DFT results

## film of tetragonal LaOBr(001) on tetragonal BaTiO3(100)
r2SCAN+rVV10 results
work of separation (WoS): 0.494 J/m^2
smallest cross-interface atomic separation: 2.87 Å
potential step due to the interface dipole: -0.941 eV

## Zr2InGa2 (P4/mbm)
DFT (r2SCAN) results
wavelength of the reflectance dip: 510 nm
dip reflectance: 48 %